Simulation summary

[DFT (r2SCAN)] Mg2Pd2Sn [R-3m, #166]: current spin polarisation (positive for majority spin) = 0.0 %
[DFT (r2SCAN)] PrMoC2 [Pnma, #62]: current spin polarisation (positive for majority spin) = 0.0 %, lowest intraband plasma frequency over all polarization directions = 2.62 eV, maximum plasma frequency over all directions = 2.81 eV, ρ0λ = 28.1 10⁻¹⁶ Ω m², best-axis ρλ product = 26.0 10⁻¹⁶ Ω m², ρ0λ along the worst transport axis = 30.8 10⁻¹⁶ Ω m²
[r²SCAN+rVV10] ScZn9Sb2 [P321, #150]: current spin polarisation (positive for majority spin) = 0.0 %, rms Fermi velocity = 7.84 10⁵ m/s, lowest intraband plasma frequency over all polarization directions = 4.86 eV, ρ0λ = 16.7 10⁻¹⁶ Ω m², best-axis ρλ product = 16.4 10⁻¹⁶ Ω m², ρ0λ along the worst transport axis = 17.2 10⁻¹⁶ Ω m²
[r²SCAN+rVV10] zirconium diphosphide [Pnma, #62]: current spin polarisation (positive for majority spin) = 0.0 %, rms Fermi velocity = 5.29 10⁵ m/s, lowest intraband plasma frequency over all polarization directions = 1.62 eV, ρ0λ = 53.0 10⁻¹⁶ Ω m², best-axis ρλ product = 38.5 10⁻¹⁶ Ω m², ρ0λ along the worst transport axis = 93.7 10⁻¹⁶ Ω m²
[r²SCAN+rVV10] V10Ge3Si3 [Fmm2, #42]: current spin polarisation (positive for majority spin) = 0.0 %, rms Fermi velocity = 1.88 10⁵ m/s, lowest intraband plasma frequency over all polarization directions = 1.67 eV, ρ0λ = 30.5 10⁻¹⁶ Ω m², best-axis ρλ product = 26.7 10⁻¹⁶ Ω m², ρ0λ along the worst transport axis = 33.5 10⁻¹⁶ Ω m²
[DFT (r2SCAN)] Lu2Y3Si3 [P63/mcm, #193]: current spin polarisation (positive for majority spin) = 0.0 %, lowest intraband plasma frequency over all polarization directions = 1.90 eV, maximum plasma frequency over all directions = 2.10 eV, ρ0λ = 38.3 10⁻¹⁶ Ω m², best-axis ρλ product = 30.4 10⁻¹⁶ Ω m², ρ0λ along the worst transport axis = 43.9 10⁻¹⁶ Ω m²
[DFT (r2SCAN)] Ta3NbC2S4 [P3m1]: current spin polarisation (positive for majority spin) = 0.0 %, lowest intraband plasma frequency over all polarization directions = 0.97 eV, maximum plasma frequency over all directions = 4.85 eV, ρ0λ = 20.2 10⁻¹⁶ Ω m², best-axis ρλ product = 13.8 10⁻¹⁶ Ω m², ρ0λ along the worst transport axis = 264.3 10⁻¹⁶ Ω m²
[DFT (r2SCAN)] Ta2W2Al11 [C2/m, #12]: current spin polarisation (positive for majority spin) = 0.0 %, lowest intraband plasma frequency over all polarization directions = 1.43 eV, maximum plasma frequency over all directions = 2.09 eV, ρ0λ = 38.1 10⁻¹⁶ Ω m², best-axis ρλ product = 28.3 10⁻¹⁶ Ω m², ρ0λ along the worst transport axis = 54.8 10⁻¹⁶ Ω m²
[r²SCAN+rVV10] Ca2PtAuAs2 [P-6m2, #187]: current spin polarisation (positive for majority spin) = 0.0 %, rms Fermi velocity = 6.76 10⁵ m/s, lowest intraband plasma frequency over all polarization directions = 0.97 eV, ρ0λ = 23.8 10⁻¹⁶ Ω m², best-axis ρλ product = 17.0 10⁻¹⁶ Ω m², ρ0λ along the worst transport axis = 116.9 10⁻¹⁶ Ω m²
[DFT (r2SCAN)] K2Lu3Zn5Ge5 [P3m1, #156]: current spin polarisation (positive for majority spin) = 0.0 %, lowest intraband plasma frequency over all polarization directions = 0.42 eV, maximum plasma frequency over all directions = 3.35 eV, ρ0λ = 35.3 10⁻¹⁶ Ω m², best-axis ρλ product = 24.2 10⁻¹⁶ Ω m², ρ0λ along the worst transport axis = 460.1 10⁻¹⁶ Ω m²
[DFT (r2SCAN)] Ti6Si2B [P-62m, #189]: current spin polarisation (positive for majority spin) = 0.0 %
[DFT (r2SCAN)] NbPt3 [Pmmn]: current spin polarisation (positive for majority spin) = 0.0 %, lowest intraband plasma frequency over all polarization directions = 2.77 eV, maximum plasma frequency over all directions = 4.17 eV, ρ0λ = 15.2 10⁻¹⁶ Ω m², best-axis ρλ product = 12.0 10⁻¹⁶ Ω m², ρ0λ along the worst transport axis = 26.3 10⁻¹⁶ Ω m²
[DFT (r2SCAN)] ZrIrSi [Pnma, #62]: current spin polarisation (positive for majority spin) = 0.0 %, lowest intraband plasma frequency over all polarization directions = 2.41 eV, maximum plasma frequency over all directions = 3.33 eV, ρ0λ = 18.6 10⁻¹⁶ Ω m², best-axis ρλ product = 15.3 10⁻¹⁶ Ω m², ρ0λ along the worst transport axis = 26.0 10⁻¹⁶ Ω m²
[r²SCAN+rVV10] Y8C3I9 [C2/m]: current spin polarisation (positive for majority spin) = 0.0 %, rms Fermi velocity = 2.62 10⁵ m/s, lowest intraband plasma frequency over all polarization directions = 0.34 eV, ρ0λ = 79.2 10⁻¹⁶ Ω m², best-axis ρλ product = 31.0 10⁻¹⁶ Ω m², ρ0λ along the worst transport axis = 964.1 10⁻¹⁶ Ω m²
[DFT (r2SCAN)] PaGeSb [P4/nmm, #129]: current spin polarisation (positive for majority spin) = 0.0 %, lowest intraband plasma frequency over all polarization directions = 2.35 eV, maximum plasma frequency over all directions = 3.92 eV, ρ0λ = 21.0 10⁻¹⁶ Ω m², best-axis ρλ product = 16.8 10⁻¹⁶ Ω m², ρ0λ along the worst transport axis = 42.5 10⁻¹⁶ Ω m²
[r²SCAN+rVV10] Zr3AsTe3 [P63/m, #176]: current spin polarisation (positive for majority spin) = 0.0 %, rms Fermi velocity = 2.89 10⁵ m/s, lowest intraband plasma frequency over all polarization directions = 1.46 eV, ρ0λ = 40.3 10⁻¹⁶ Ω m², best-axis ρλ product = 21.0 10⁻¹⁶ Ω m², ρ0λ along the worst transport axis = 74.5 10⁻¹⁶ Ω m²